DFT results

Task: estimate the DFT (PBEsol) result for RhAl (rhodium aluminide) (space group R-3m).
Answer: unit-cell volume (hexagonal axes) 82.74 Å³, number of atoms in the cell 6 and volume per atom 13.79 Å³

Q: What does SevenNet-l3i5 (machine-learned potential) give for Mg₂Pt₂TlHgSi₂ (space group P3m1)?
A: The cell volume (Z = 2) is 326.1 Å³ and the volume per atom is 20.38 Å³.

Task: estimate the SevenNet-l3i5 (machine-learned potential) result for Ta₃W₂Co (space group P4/mmm).
Answer: unit cell volume (6 atoms) 96.81 Å³

Task: estimate the DFT (r2SCAN) result for Hf₃As₂ (space group Pnma).
Answer: unit cell volume 387.4 Å³ and number of atoms in the cell 20